Q: What does r2SCAN give for orthorhombic Ga1 Mo1 Nb3 (Imma, No. 74)?
A: The Nb 4d orbital occupancy per atom is 4.2, the centroid of the occupied Nb 4d PDOS (E_F = 0) is -2.19 eV, the Mo 4d orbital occupancy per atom is 5.2, the centroid of the occupied Mo 4d PDOS (E_F = 0) is -2.28 eV, the Ga 4s orbital occupancy per atom is 1.0 and the centroid of the occupied Ga 4s PDOS (E_F = 0) is -7.26 eV.

Task: estimate the HSE06 result for monoclinic C12H16K2MgN12O16 (C2/m, No. 12).
Answer: calculated minimum direct energy gap 6.21 eV and calculated E_g (with SOC) 6.13 eV